DFT results

At the r²SCAN+rVV10 level, BaSrPdGa (space group R3m) shows a field gradient Vzz (Ba) of -4.20 ×10²¹ V/m², a field gradient's asymmetry (Ba) of 0.00, a quadrupole coupling size (Ba) of 23.9 MHz, a highest NQR line (Ba) of 12.0 MHz, a field gradient Vzz (Sr) of 1.02 ×10²¹ V/m² and a field gradient's asymmetry (Sr) of 0.00. At the r2SCAN level, MnCoP2 (space group Pmc21) shows a field gradient Vzz (Mn) of -2.65 ×10²¹ V/m², a field gradient's asymmetry (Mn) of 0.95, a quadrupole coupling size (Mn) of 21.2 MHz, a highest NQR line (Mn) of 5.65 MHz, a field gradient Vzz (Co) of 1.66 ×10²¹ V/m² and a field gradient's asymmetry (Co) of 0.50. At the r2SCAN level, Li6BrCl5 (space group C2/m) shows a field gradient Vzz (Br) of -0.32 ×10²¹ V/m², a field gradient's asymmetry (Br) of 0.33, a quadrupole coupling size (Br) of 2.37 MHz and a highest NQR line (Br) of 1.21 MHz. According to r²SCAN+rVV10, C16H13BrN2O2 (space group P-1) has a field gradient Vzz (Br) of 73.8 ×10²¹ V/m², a field gradient's asymmetry (Br) of 0.10, a quadrupole coupling size (Br) of 551 MHz and a highest NQR line (Br) of 276 MHz.